| formula | symmetry | theory | result |
|---|---|---|---|
| cubic SrZrO3 | Pm-3m | LAK | unit-cell volume 72.86 Å³; number of formula units Z 1 |
| Fe5Co2MnNi2 | P4/mmm | MEAM (force field) | unit-cell volume (10 atoms) 116.7 Å³; volume per atom 11.67 Å³ |
| C10H3Br2Cl2IN2 | P1 | HSE06+D3 | unit-cell volume (Z = 2) 703.2 Å³ |
| BiSeCl | Pnma | r2SCAN+rVV10 | unit-cell volume (Z = 4) 318.8 Å³ |